Computed values

formula, space group, system, functional, remark, result
hexagonal WC, P-6m2, dilute Sr solute on W's site, r2SCAN, with a chemical potential of -0.35 eV for the replaced atom, impurity solution energy relative to its pure element 8.44 eV
Al₂Pd₅Y, I4/mmm, dilute-limit Cu incorporation, r2SCAN, it replaces Al; with a chemical potential of -1.57 eV for the replaced atom, impurity solution energy relative to its pure element 0.09 eV
α-hafnium, -, dilute-limit Ru incorporation, r2SCAN, it replaces Hf, impurity solution energy relative to its pure element 0.51 eV; dissolution energy at saturation 2.24 eV; ΔV -11.7 Å³ per solute atom
Sb₄Te₃, R-3m, dilute-limit Si incorporation, r2SCAN+rVV10, it replaces Sb; with a chemical potential of 0.0 eV for the replaced atom, impurity solution energy relative to its pure element 0.54 eV
rock-salt TaC, Fm-3m, dilute Ag solute, r2SCAN, it replaces Ta; with a chemical potential of -1.38 eV for the replaced atom, impurity solution energy relative to its pure element 4.13 eV
CN₇Ti₈, Fm-3m, dilute-limit Sn incorporation, r2SCAN, it replaces Ti; with a chemical potential of -2.24 eV for the replaced atom, impurity solution energy relative to its pure element 4.59 eV
Ni₃Sn₄, C2/m, dilute-limit Mn incorporation, r2SCAN, it replaces Ni; with a chemical potential of -0.42 eV for the replaced atom, impurity solution energy relative to its pure element 0.07 eV
S₄Sc₃, C2/m, dilute lanthanum substituting for scandium, r2SCAN, with a chemical potential of -2.62 eV for the replaced atom, impurity solution energy relative to its pure element -2.38 eV
CGeV₃, Cmcm, dilute-limit Al incorporation, r2SCAN, it replaces Ge; with a chemical potential of -0.7 eV for the replaced atom, impurity solution energy relative to its pure element -0.20 eV